According to PBEsol, YScAl2N4 in P2/m has a min. optical phonon freq. at Γ (imag. as negative) of 120.2 cm⁻¹. According to PBEsol, La3As2Te in Immm has a min. optical phonon freq. at Γ (imag. as negative) of 67.76 cm⁻¹. At the PBEsol level, Sc2SnSb in R-3m shows a min. optical phonon freq. at Γ (imag. as negative) of 107.6 cm⁻¹. According to r2SCAN, Sn3GeO8 in P-4m2 (under biaxial strain of +2% in the (110) plane) has a min. optical phonon freq. at Γ (imag. as negative) of 57.21 cm⁻¹, an average ε∞ of 3.877 and an isotropically averaged refractive index n(λ → ∞) of 1.969. According to HSE06, CsRb2P in Fm-3m (cell parameters taken from CsRb2As) has a min. optical phonon freq. at Γ (imag. as negative) of 46.76 cm⁻¹. According to r²SCAN+D3(BJ), LaCl2Br in R-3m has a min. optical phonon freq. at Γ (imag. as negative) of 41.33 cm⁻¹. According to HSE06, AgZn2InSe4 in I-42m (-1.5% biaxial strain in the (001) plane) has a min. optical phonon freq. at Γ (imag. as negative) of 47.54 cm⁻¹. According to MACE-MPA-0 (machine-learned potential), RuAgZnSn in F-43m (cell parameters taken from RuRhZnSn) has a min. optical phonon freq. at Γ (imag. as negative) of 141.6 cm⁻¹. At the PET-OMAD-S (machine-learned potential) level, MgPb2SSe2 in P-3m1 shows a min. optical phonon freq. at Γ (imag. as negative) of 46.49 cm⁻¹. At the EAM (force field) level, CoNiCuAl2 in P3m1 (+3% shear strain between [0001] and [1-100]) shows a min. optical phonon freq. at Γ (imag. as negative) of 111.1 cm⁻¹. According to PET-OMAD-S (machine-learned potential), PdGe in P213 has a min. optical phonon freq. at Γ (imag. as negative) of 60.89 cm⁻¹. According to PBEsol, In3P2N in Imm2 has a min. optical phonon freq. at Γ (imag. as negative) of 64.84 cm⁻¹.